Calculated properties

C5H7CdCl2NO2 (space group P212121, No. 19) by r2SCAN+rVV10 shifted to the HSE06 gap → static index of refraction (electronic only) 1.74, high-frequency dielectric constant 3.01, n at 589 nm 1.78, long-wavelength birefringence 0.263, refractive-index anisotropy at 589 nm 0.298, Abbe number 25
GdPuCl6 (space group C2, No. 5) by r2SCAN+rVV10 shifted to the HSE06 gap → static index of refraction (electronic only) 1.70, high-frequency dielectric constant 2.87, n at 589 nm 1.72, long-wavelength birefringence 0.050, refractive-index anisotropy at 589 nm 0.055, Abbe number 46
Ba2NpTaO6 (space group C2/m, No. 12) by r2SCAN shifted to the HSE06 gap → static index of refraction (electronic only) 2.32, high-frequency dielectric constant 5.40, n at 589 nm 2.38, long-wavelength birefringence 0.196, refractive-index anisotropy at 589 nm 0.823, threshold energy for direct absorption of 1 per micrometer 1.71 eV
CsBeAuS2 (space group Cmme, No. 67) by r2SCAN+rVV10 shifted to the HSE06 gap → static index of refraction (electronic only) 2.38, high-frequency dielectric constant 5.68, n at 589 nm 2.83, long-wavelength birefringence 0.460, refractive-index anisotropy at 589 nm 1.327, threshold energy for direct absorption of 1 per micrometer 2.03 eV
orthorhombic CsPbBr3 (space group Pnma) by r2SCAN shifted to the HSE06 gap with spin–orbit coupling → static index of refraction (electronic only) 2.03, high-frequency dielectric constant 4.13, n at 589 nm 2.13, long-wavelength birefringence 0.063, refractive-index anisotropy at 589 nm 0.078, Abbe number 13
MnFe3Sb2(PO4)6 (space group P1, No. 1) by r2SCAN+U shifted to the HSE06 gap → static index of refraction (electronic only) 1.80, high-frequency dielectric constant 3.25, n at 589 nm 1.85, long-wavelength birefringence 0.071, refractive-index anisotropy at 589 nm 0.081, Abbe number 23
TlAcI (space group R-3m) by r2SCAN+rVV10 shifted to the HSE06 gap → static index of refraction (electronic only) 3.52, high-frequency dielectric constant 12.4, n at 589 nm 3.45, long-wavelength birefringence 0.477, refractive-index anisotropy at 589 nm 0.243, threshold energy for direct absorption of 1 per micrometer 1.14 eV
Ag2CuNiF6 (space group P21/c, No. 14) by r2SCAN+U shifted to the HSE06 gap → static index of refraction (electronic only) 1.67, high-frequency dielectric constant 2.79, n at 589 nm 1.69, long-wavelength birefringence 0.050, refractive-index anisotropy at 589 nm 0.059, Abbe number 39
Ba2BN2F (space group Pnma, No. 62) by r2SCAN shifted to the HSE06 gap → static index of refraction (electronic only) 1.91, high-frequency dielectric constant 3.63, n at 589 nm 1.96, long-wavelength birefringence 0.138, refractive-index anisotropy at 589 nm 0.164, Abbe number 21
C18H11IN2O (space group P-1, No. 2) by r2SCAN+rVV10 shifted to the HSE06 gap → static index of refraction (electronic only) 2.04, high-frequency dielectric constant 4.15, n at 589 nm 2.22, long-wavelength birefringence 0.763, refractive-index anisotropy at 589 nm 1.067, threshold energy for direct absorption of 1 per micrometer 2.78 eV
MgNi4O5(O2)2 (space group P2/c, No. 13) by r2SCAN+U shifted to the HSE06 gap → static index of refraction (electronic only) 2.41, high-frequency dielectric constant 5.79, long-wavelength birefringence 1.060, refractive-index anisotropy at 589 nm 0.618, threshold energy for direct absorption of 1 per micrometer 1.81 eV
HgSb2F12 (space group P-1, No. 2) by r2SCAN+rVV10 shifted to the HSE06 gap → static index of refraction (electronic only) 1.52, high-frequency dielectric constant 2.31, n at 589 nm 1.53, long-wavelength birefringence 0.011, refractive-index anisotropy at 589 nm 0.011, Abbe number 59
MgCoO3 (space group Pnma, No. 62) by r2SCAN+U shifted to the HSE06 gap → static index of refraction (electronic only) 3.16, high-frequency dielectric constant 9.98, n at 589 nm 4.24, long-wavelength birefringence 0.223, refractive-index anisotropy at 589 nm 0.555, threshold energy for direct absorption of 1 per micrometer 1.66 eV
SrSc2O4 (space group C2/c) by r2SCAN shifted to the HSE06 gap → static index of refraction (electronic only) 1.93, high-frequency dielectric constant 3.71, n at 589 nm 1.96, long-wavelength birefringence 0.020, refractive-index anisotropy at 589 nm 0.022, Abbe number 40
C8H8S4 (space group P21/c, No. 14) by r2SCAN+rVV10 shifted to the HSE06 gap → static index of refraction (electronic only) 2.04, high-frequency dielectric constant 4.15, n at 589 nm 2.20, long-wavelength birefringence 0.303, refractive-index anisotropy at 589 nm 0.430, threshold energy for direct absorption of 1 per micrometer 2.65 eV
C18H26N2O14S2 (space group P-1, No. 2) by r2SCAN+rVV10 shifted to the HSE06 gap → static index of refraction (electronic only) 1.71, high-frequency dielectric constant 2.91, n at 589 nm 1.74, long-wavelength birefringence 0.278, refractive-index anisotropy at 589 nm 0.317, Abbe number 25